Within DFT-r2SCAN, tetragonal Pd6As (P4/mmm) is found to have a volume of the conventional unit cell of 109.5 Å³ and a number of atoms in the cell of 7.
rhombohedral ZnHgSSe (R3m) was studied in SevenNet-l3i5+D3(BJ) (machine-learned potential), where its volume of the conventional unit cell (hexagonal axes) equals 289.8 Å³ and its number of atoms in the cell equals 12.
Within r2SCAN+rVV10, cubic TmNaRb2Cl6 (Fm-3m) is found to have a volume of the conventional unit cell (40 atoms) of 1144 Å³.
AgMgBi (C2/m) was studied in DFT-PBEsol, where its volume of the conventional unit cell (12 atoms) equals 285.5 Å³.
Within DFT-r2SCAN, tetragonal Mg4Li5SiAs3 (P-42m) is found to have a volume of the conventional unit cell of 241.7 Å³, a number of formula units Z of 1 and a volume per atom of 18.59 Å³.
trigonal GaIn2P2As (P3m1) was studied in DFT-PBEsol, where its volume of the conventional unit cell equals 146.9 Å³, its number of atoms in the cell equals 6 and its volume per atom equals 24.49 Å³.
Within MS0, CsInCl3 (R-3) is found to have a volume of the conventional unit cell (hexagonal axes) of 1014 Å³, a number of formula units Z of 6 and a volume per atom of 33.80 Å³.
tetragonal ThSO4F2 (P4/n) was studied in DFT-r2SCAN, where its volume of the conventional unit cell equals 238.1 Å³ and its number of atoms in the cell equals 16.
triclinic Rh2Ta (P-1) was studied in SevenNet-0 (machine-learned potential), where its volume of the conventional unit cell (6 atoms) equals 92.62 Å³.
Within DFT-r2SCAN, MnPd2As (Fm-3m) is found to have a volume of the conventional unit cell (Z = 4) of 244.6 Å³.
monoclinic cupric metaphosphate (CuP2O6) (C2/c) was studied in DFT-r2SCAN, where its volume of the conventional unit cell equals 881.3 Å³, its number of atoms in the cell equals 72 and its volume per atom equals 12.24 Å³.
Within DFT-r2SCAN, cubic Laves phase Be2Cu is found to have a volume of the conventional unit cell of 211.9 Å³ and a number of formula units Z of 8.
Within DFT-PBEsol, cubic GaMn2Ta (Fm-3m) is found to have a volume of the conventional unit cell (Z = 4) of 207.0 Å³ and a volume per atom of 12.94 Å³.
GeSi7C8 (P3m1) was studied in DFT-PBE, where its volume of the conventional unit cell equals 171.2 Å³, its number of formula units Z equals 1 and its volume per atom equals 10.70 Å³.
triclinic CoLiBO3 (P-1) was studied in DFT-r2SCAN, where its volume of the conventional unit cell (Z = 2) equals 116.2 Å³ and its volume per atom equals 9.680 Å³.
Within DFT-r2SCAN, hexagonal Be3Y2CaSi3 (P-62m) is found to have a volume of the conventional unit cell of 324.7 Å³ and a number of atoms in the cell of 18.
Within r2SCAN+rVV10, monoclinic In2Mn3Cl8 (C2/m) is found to have a volume of the conventional unit cell (Z = 2) of 658.3 Å³.
rhombohedral InTl4Pd3Cs2 (R-3m) was studied in DFT-r2SCAN, where its volume of the conventional unit cell (hexagonal axes) equals 914.7 Å³, its number of atoms in the cell equals 30 and its volume per atom equals 30.49 Å³.
Within PET-OMAD-S (machine-learned potential), tetragonal tin(IV) oxide (SnO2) (P42/nmc) is found to have a volume of the conventional unit cell of 68.59 Å³ and a number of formula units Z of 2.
Within rigid-ion Morse (force field), SnSiO4 (Pmma) is found to have a volume of the conventional unit cell of 268.7 Å³, a number of atoms in the cell of 12 and a volume per atom of 22.39 Å³.
hexagonal SnAlV4C2 (P-6m2) was studied in DFT-HSE06, where its volume of the conventional unit cell (8 atoms) equals 98.68 Å³.
Within r2SCAN+rVV10, monoclinic Al3SbSe4 (C2/m) is found to have a volume of the conventional unit cell of 914.9 Å³ and a number of formula units Z of 4.
triclinic CuSr6Ba23O30 (P1) was studied in PBE0, where its volume of the conventional unit cell equals 1216 Å³, its number of formula units Z equals 1 and its volume per atom equals 20.26 Å³.
Within DFT (LDA), cubic germanium antimonide (GeSb) (F-43m) is found to have a volume of the conventional unit cell (Z = 4) of 249.9 Å³.